Simulation summary

We ran r2SCAN on Er2Si2O7 (C2/m) (at 600 K) and found that its phonon frequency at 50% of cumulative κ_lat (grain size 100 nm) is 77 cm^-1 and its phonon frequency at 90% of cumulative κ_lat (grain size 100 nm) is 412 cm^-1.